First-principles data

Formula; Space group; Method; Result
trigonal SnGeSi4; P3m1, #156; PBE; "volume of the unit cell (6 atoms) 139.8 Å³; volume per atom 23.29 Å³"
ScHfSi; Pnma; PBE; "volume of the unit cell 239.5 Å³; number of atoms in the cell 12"